Simulation summary

* Pd4Ag3Bi (I4/mmm, #139): r2SCAN DOS at the Fermi level 0.32 per eV per atom
* Sr3Al2As3P (C2, #5), +1.2% uniaxial strain along [100]: PBEsol computed band gap Eg 1.1 eV
* Na2InUBr8 (P2/m): r2SCAN+U U atomic magnetic moment μ(U) 2.76 μB
* AgBiCr2O8 (I-4, #82), O self-interstitial (O_i), in equilibrium with the phases into which the crystal would decompose: r2SCAN with HSE06 band edges (remark: By its imaginary polar vibration the perfect crystal would distort at 0 K, and these numbers are for the undistorted form) formation energy at the VBM for charge state +1 1.20 eV, formation energy at the VBM for charge state 0 2.33 eV, formation energy at the VBM for charge state -1 4.52 eV, formation energy at the VBM for charge state -2 5.66 eV
* RbGdNiO3 (Cmcm, #63): r2SCAN+U conduction-band effective mass 7.00 m_e
* La8O8Te3Se (P4/mmm, #123): HSE06 high-frequency dielectric constant 5.73, refractive index n 2.39, n_max − n_min 0.179, electronic zero-frequency reflectivity R(0) 0.169, electronic polarizability 64.3 Å³ per formula unit
* TlTbP2Se6 (P2_1, #4): r2SCAN+rVV10 nearest-neighbour bond length d(P–Se) 2.13 Å, nearest-neighbour bond length d(Tb–Se) 2.97 Å, nearest-neighbour bond length d(Tl–Se) 3.22 Å
* Cr(NH3)2HP2O7·3H2O (P-1): r2SCAN+U+rVV10 E_form -1.4 eV atom⁻¹
* LaY5In3 (P63/mcm): r2SCAN mean La spin magnetic moment including the spin polarization it induces 2.6 μB
* CdHgS2 (Pna21), (100) surface, 14.3 Å film: LDA surface electron affinity (EA) 5.2 eV
* CaSn3 (Pm-3m): r2SCAN CIELAB lightness 94, CIE 1976 a* coordinate -1, b* value 3, C* (CIELAB color) 3
* MgZnTe2 (P-4m2, #115): r2SCAN+rVV10 and r2SCAN (remark: signs depend on the cell's orientation) e15 coefficient -0.06 C m⁻², e31 coefficient -0.04 C m⁻²
* VFeAu (I4mm): r2SCAN interband imaginary permittivity ε″ at 3 eV 14, interband imaginary permittivity ε″ at 5 eV 11
* AgCd2AlTe4 (I-42m, #121), Si-on-Al substitution (SiAl): r2SCAN+rVV10 with HSE06 band edges photoluminescence linewidth at 300 K for recombination of a valence-band hole with the defect in charge state 0 0.29 eV
* Pa3Ru2RhGa3 (P-62m): r2SCAN EFG tensor eigenvalue Vzz for Ru 16.2 ×10²¹ V/m², EFG asymmetry parameter η at the Ru site 0.00, Ru NQCC (absolute value) 180 MHz, highest NQR transition frequency for Ru 54.1 MHz, EFG tensor eigenvalue Vzz for Rh -0.69 ×10²¹ V/m², EFG asymmetry parameter η at the Rh site 0.00
* CaCo2Ga2 (I4/mmm, #139): r2SCAN spectral width of the hyperbolic regime 0.00 eV, average interband dielectric loss factor ε″ over the 800–2500 nm band 39
* Th3SbAs3 (P2_13, #198): r2SCAN+rVV10, quasi-harmonic to first order mean linear thermal expansion coefficient at 300 K from r2SCAN 8.9 10⁻⁶/K, mean linear CTE (300–1000 K, r2SCAN) 9.1 10⁻⁶/K, mode-averaged Grüneisen parameter at 300 K calculated with the r²SCAN functional 1.69, isochoric temperature derivative of pressure at 300 K from r2SCAN 2.58 MPa/K
* RbCr3S5 (C2/m, #12), at 600 K: r2SCAN frequency below which phonons contribute 50% of κL 89 cm⁻¹, frequency below which phonons contribute 90% of κL 191 cm⁻¹
* Sr3Ca2Rh2 (C2/m, #12): r2SCAN stiffness matrix element C44 16.9 GPa, stiffness matrix element C55 11.1 GPa, stiffness matrix element C66 13.6 GPa, stiffness matrix element C15 -4.4 GPa, stiffness matrix element C25 -3.4 GPa, stiffness matrix element C35 2.4 GPa
* Sc2SiC (C2/c): r2SCAN nearest-neighbour bond length d(Sc–C) 2.23 Å, nearest-neighbour Si–Si distance 2.43 Å
* sulvanite-type copper vanadium selenide, vanadium self-interstitial, in the growth that favours it most: r2SCAN with HSE06 band edges (remark: further charges may be stable) formation energy at the VBM for charge state +2 0.86 eV, formation energy at the VBM for charge state +1 1.38 eV, formation energy at the VBM for charge state 0 2.38 eV, formation energy at the VBM for charge state -1 3.69 eV
* Cs2MgCl4 (Pnma): r2SCAN+rVV10 nearest-neighbour bond length d(Mg–Cl) 2.31 Å, nearest-neighbour bond length d(Cs–Cl) 3.43 Å
* La3Ag2Au4 (C2/m, #12): r2SCAN interband imaginary permittivity ε″ at 0.5 eV 64, interband imaginary permittivity ε″ at 0.75 eV 44, interband imaginary permittivity ε″ at 1 eV 36, interband imaginary permittivity ε″ at 1.25 eV 32, interband imaginary permittivity ε″ at 1.5 eV 21, interband imaginary permittivity ε″ at 2 eV 7.6
* Ba5SeS4 (Immm, #71): r2SCAN+rVV10 conduction-band effective mass 0.45 m_e
* zinc succinate (C2, #5): r2SCAN stiffness matrix element C46 1.1 GPa
* SrAl2GeO6 (C2/c), O vacancy, site 8f at 0.14 0.21 0.7: HSE06 (remark: further charges may be stable) E(0/+2) - E_VBM 3.01 eV, E_CBM - E(0/+2) 2.60 eV
* La4MgTi3O12 (P-1, #2): r2SCAN+U (remark: not an altermagnet) transport spin polarization for the optimal current direction 0.00 %, largest altermagnetic band splitting 0.00 eV, mean altermagnetic band splitting 0.000 eV
* crystalline titanium on a-Al2O3, interfacial oxygen 7 nm⁻²: r2SCAN (remark: a learned potential made the glass; this method failed its lab check) WF_eff 3.539 eV
* Sr3Ag4Al2 (C2/m): r2SCAN Sr 4d projected DOS at the Fermi level (states/eV per Sr atom) 0.56, Ag 4d projected DOS at the Fermi level (states/eV per Ag atom) 0.044, Al 3p projected DOS at the Fermi level (states/eV per Al atom) 0.93
* AgBi2IrO8 (Cmmm, #65): r2SCAN EFG asymmetry parameter η at the Ag site 0.99, EFG tensor eigenvalue Vzz for Bi 18.5 ×10²¹ V/m², Bi NQCC (absolute value) 188 MHz, highest NQR transition frequency for Bi 31.3 MHz
* GeSc2S4 (F222, #22): r2SCAN volume 21 Å3/atom
* amorphous Sb23Si15Se54S8: r2SCAN (remark: a learned potential made the glass) static dielectric constant 11.819